Formula  Space group  Case  Functional  Remark  Result
Au$_3$In$_3$BiSb$_2$  P3m1, no. 156  point defect Pt$_{\mathrm{Au}}$ (next to 4 In and 4 Sb), 1 in 12  HSE  doubtful  average DOS within approximately ±0.4 eV of the Fermi level 0.367 states/eV per atom
Li$_3$HTe  Pm$\bar{3}$m, no. 221  -  r²SCAN  -  average QTAIM charge of Li 0.88 e; average QTAIM charge of H -0.91 e; average QTAIM charge of Te -1.74 e